DFT results

Q: What does r2SCAN+D4 give for zinc-blende InAs [F-43m]?
A: The calculated E_gap is 0.14 eV.
Measurements on it find a band gap of 0.35 eV (zincblende, 300 K).

Q: What does PBEsol+DMFT give for hematophanite (Pb4Fe3O8Cl) (P = 3 GPa)?
A: The largest screened d-shell local moment in the paramagnetic phase is 4.671 μB and the largest instantaneous d-shell magnetic moment is 4.701 μB.

Q: What does r2SCAN+rVV10 give for Sr3Ni [Cmcm, no. 63]?
A: The ħω_p is 1.97 eV, the r.m.s. Fermi speed is 3.33 ×10⁵ m/s, the interconnect figure of merit ρλ is 45.1 ×10⁻¹⁶ Ω m², the lowest plasma frequency ωp is 1.54 eV, the largest principal plasma frequency is 2.28 eV and the ρ0λ along the best axis is 35.4 ×10⁻¹⁶ Ω m².

Q: What does DFT (PBEsol) give for CoNi8 [I4/mmm]?
A: The enthalpy of formation is -0.01 eV per atom.

Q: What does DFT (r2SCAN) give for Sc2Mg2Cu2AgZn [P-4m2, no. 115]?
A: The mean atoms-in-molecules (AIM) charge on Sc is 1.49 e, the mean atoms-in-molecules (AIM) charge on Mg is 1.54 e, the mean atoms-in-molecules (AIM) charge on Cu is -1.47 e, the mean atoms-in-molecules (AIM) charge on Ag is -1.65 e and the mean atoms-in-molecules (AIM) charge on Zn is -1.47 e.

Q: What does DFT (r2SCAN) give for SrCu5In2 [Immm, no. 71]?
A: The width of the hyperbolic frequency range is 0.00 eV and the mean imaginary dielectric constant ε₂ due to interband transitions at wavelengths of 800 to 2500 nm is 46.

Q: What does r2SCAN+rVV10 give for C14H13BrClN3O3 [P-1, no. 2]?
A: The electron effective mass m* is 6.60 m₀.

Q: What does DFT (r2SCAN) give for Au2PdGa [P4/mmm, no. 123]?
A: The calculated E_gap is 0.00 eV.

Q: What does DFT (r2SCAN) give for LaMgGeF [P4/nmm, no. 129]?
A: The cell volume per atom is 20.1 Å³/atom.

Task: estimate the DFT (r2SCAN) result for the (110) surface plane of Pt3Ge [I4/mcm, no. 140] (top layer half a plane of Pt, then Pt).
Answer: Pt surface-atom displacement along the outward normal, referenced to the slab center -0.43 Å

Q: What does DFT (r2SCAN) give for CoRuGa2 [P4/mmm, no. 123]?
A: The mean atoms-in-molecules (AIM) charge on Co is -0.20 e, the mean atoms-in-molecules (AIM) charge on Ru is -0.72 e and the mean atoms-in-molecules (AIM) charge on Ga is 0.46 e.

Task: estimate the SevenNet-l3i5 (machine-learned potential) result for Ag3Pd3Cd2 [Fmmm, no. 69] (remark: doubtful: the cell and its end members may not have kept one structure).
Answer: alloy formation enthalpy from the Pm-3m parent compounds Ag3Cd and Pd3Cd -69.76 meV atom⁻¹

Task: estimate the SevenNet-l3i5+D3(BJ) (machine-learned potential) result for H6O2ICl [R3m].
Answer: enthalpy of formation -0.84 eV per atom

Q: What does DFT (r2SCAN) give for EuMg2H6 [P4/mmm, no. 123]?
A: The cell volume per atom is 12.3 Å³/atom.

Task: estimate the DFT (r2SCAN) result for Na2Hg7 [R-3m, no. 166].
Answer: enthalpy of formation -0.18 eV per atom

Task: estimate the r2SCAN + spin-orbit coupling result for electrons in ZnGeAsP [I212121].
Answer: thermopower at 600 K for a doping level of 1e+18 cm⁻³ -591 uV/K, thermopower at 600 K for a doping level of 1e+19 cm⁻³ -396 uV/K, thermopower at 600 K for a doping level of 1e+20 cm⁻³ -220 uV/K and thermopower at 600 K for a doping level of 1e+21 cm⁻³ -93 uV/K